Calculations on rhombohedral Co4GeSi3 in R3 (uniaxially strained by +1% along [11-20]) with DFT-PBE yield a volume of 11.4 Å³ per atom.

With DFT (r2SCAN), we obtain for tetragonal LiCuFeF6 in P42nm a volume of 11.0 Å³ per atom.